Calculated properties

With r2SCAN+U, we obtain for monoclinic NiSn(PO₄)₂ (space group #11) a magnetization M of 0.0 Bohr magnetons per atom. Calculations on orthorhombic MgRhSi (space group #62) with r²SCAN yield an elastic shear modulus of 58.2 GPa, a Young's modulus (Y) of 153 GPa, a Poisson ratio of 0.31, a crystal density of 5.62 g cm⁻³, a bulk modulus −V(∂P/∂V) of 136 GPa and a Ranganathan–Ostoja-Starzewski anisotropy index of 0.15. Calculations on Fe2Pd2Al (space group R-3m) with PET-OMat-S (machine-learned potential) yield a ΔEf of -0.3 eV atom⁻¹. With r2SCAN with HSE06 band edges, we obtain for N on O's site in ScO2 (space group C2/m) (site 4i at 0.4 0 0.55) (remark: further charges may be stable) a FWHM at room temperature of the luminescence from electron capture by a centre of charge 0 of 0.71 eV. With r²SCAN, we obtain for monoclinic Pd₈SiAs₂ (space group #12) an electric field gradient Vzz at Si of 1.97 ×10²¹ V/m², a quadrupole asymmetry parameter for silicon of 0.76, an electric field gradient Vzz at As of 3.14 ×10²¹ V/m², a quadrupole asymmetry parameter for arsenic of 0.63, an absolute value of eQV_zz/h at the arsenic nucleus of 23.6 MHz and a highest nuclear quadrupole resonance frequency of arsenic of 12.6 MHz. Calculations on monoclinic ordered ZnSnAs₀.₅P₁.₅ (space group #5) with r²SCAN (remark: signs depend on the cell's orientation) yield an electro-optical coefficient r12 of -2.16 pm/V, an electro-optical coefficient r61 of -2.16 pm/V, an electro-optical coefficient r32 of 2.06 pm/V, an electro-optical coefficient r43 of 2.05 pm/V, an electro-optical coefficient r41 of 1.79 pm/V and an electro-optical coefficient r52 of 1.70 pm/V. With r²SCAN, we obtain for Bi2CuO4 (space group P4/ncc) an average Bader charge of Bi of 1.87 e, an average Bader charge of Cu of 1.10 e and an average Bader charge of O of -1.21 e. With r²SCAN, we obtain for Pt2CuGe (space group P4/mmm) an optical absorption per unit volume of a small spherical particle in water between 400 and 700 nm of 12 μm²/μm³ and an optical absorption per unit volume of a small spherical particle in water between 700 and 1350 nm of 6.3 μm²/μm³. With r2SCAN+rVV10, we obtain for triclinic C₁₄H₁₀CdN₆S₂ (space group #2) a first-order pressure coefficient of the electronic gap of -220 meV/GPa, a calculated volumetric deformation potential of the energy gap of 2.91 eV, a calculated slope of the minimum direct gap vs. ln(V/V0) of 1.95 eV and a bulk modulus −V(∂P/∂V) of 13.2 GPa. With r2SCAN+rVV10, we obtain for ZrS (001)/TiRe (100) a work of separation of 2.71 J/m², a d_min (film–substrate) of 2.26 Å and a V_CPD of -1.14 eV. Calculations on YScGa2 (space group Amm2) with r²SCAN yield an average Bader charge of Y of 1.58 e, an average Bader charge of Sc of 1.49 e and an average Bader charge of Ga of -1.53 e. Calculations on Mn2Zn (space group I4/mmm) with r²SCAN yield an average Bader volume of Mn of 13.7 Å3 and an average Bader volume of Zn of 15.4 Å3.